* La5Au3Al17 (I4mm): r2SCAN calculated energy gap including spin-orbit interaction 0.00 eV
* WNb2TaTe8 (Imm2, #44): r2SCAN+rVV10 calculated energy gap including spin-orbit interaction 0.00 eV
* InHf4Ge7 (I-4m2, #119): r2SCAN calculated energy gap including spin-orbit interaction 0.00 eV
* IrMo3B3 (Cmcm, #63): r2SCAN calculated energy gap including spin-orbit interaction 0.00 eV
* CuHfB (Cmcm, #63): r2SCAN calculated energy gap including spin-orbit interaction 0.00 eV
* SnAlZn2Ba (I4mm, #107): r2SCAN calculated energy gap including spin-orbit interaction 0.00 eV
* VTaAg6S8 (P-4m2, #115): HSE06 calculated energy gap including spin-orbit interaction 1.83 eV
* Au2CuLa3 (Cmmm, #65): r2SCAN calculated energy gap including spin-orbit interaction 0.00 eV
* Sr2Pd3PtGa4 (P-4m2): r2SCAN calculated energy gap including spin-orbit interaction 0.00 eV
* Ba3Sr(C2O4)4 (P1): HSE06 calculated energy gap including spin-orbit interaction 5.02 eV
* AlMnTe4 (P2/m, #10): r2SCAN+rVV10 calculated energy gap including spin-orbit interaction 0.00 eV
* AlAu4Ge (C2/c, #15): r2SCAN calculated energy gap including spin-orbit interaction 0.00 eV
* PdNi3TiHf2As4 (Pm, #6): HSE06 calculated energy gap including spin-orbit interaction 0.00 eV
* PtLaCa (P4/mmm, #123): r2SCAN calculated energy gap including spin-orbit interaction 0.00 eV
* Y7SbP5 (Cmcm, #63): r2SCAN+rVV10 calculated energy gap including spin-orbit interaction 0.00 eV
* SnSe1−xTex (x = 0.375) (Pnma, #62), randomly substituted solid solution: HSE06 calculated energy gap including spin-orbit interaction 0.94 eV, calculated direct band gap 1.37 eV
* Lu2Ti1.8Sn0.2O7 (Fd-3m, #227), randomly substituted solid solution: HSE06 (remark: The cell didn't keep the structure that is given, since the atoms of one kind of site moved 0.20 Å together, so its values are those of a distorted form) calculated energy gap including spin-orbit interaction 4.56 eV, calculated direct band gap 4.66 eV
* Cu2ZnSi0.917Ge0.083Te4 (I-42m, #121), randomly substituted solid solution: HSE06 calculated energy gap including spin-orbit interaction 0.78 eV, calculated direct band gap 1.07 eV, calculated band-gap bowing 0.62 eV
* BaInGe2S6 (C2/c): HSE06 calculated energy gap including spin-orbit interaction 0.00 eV
* Zr3IrZn2 (P-3m1): r2SCAN calculated energy gap including spin-orbit interaction 0.00 eV
* Sn2SeS (R-3m, #166): HSE06 calculated energy gap including spin-orbit interaction 0.18 eV
* BiSnAg (R-3m, #166): HSE06 calculated energy gap including spin-orbit interaction 0.00 eV
* (LaxLu1−x)2O3 (x = 0.25) (Ia-3, #206), randomly substituted solid solution: HSE06 calculated energy gap including spin-orbit interaction 4.92 eV
* MnU3Sb5 (P63/mcm, #193): r2SCAN calculated energy gap including spin-orbit interaction 0.00 eV